Calculated properties

formula  space group  functional  energy above the hull (EAH) [meV/atom]  cohesive energy [eV atom⁻¹]  electronic density of states at the Fermi level N(EF) [per eV per atom]  band value of the electronic specific heat coefficient [mJ/(mol K²)]  ρ [g cm⁻³]  SOC-corrected formation energy [eV atom⁻¹]
Sr2Pt3CuSb4  P-4m2, no. 115  DFT-r2SCAN  35  4.25  0.36  8.6  9.38  -0.757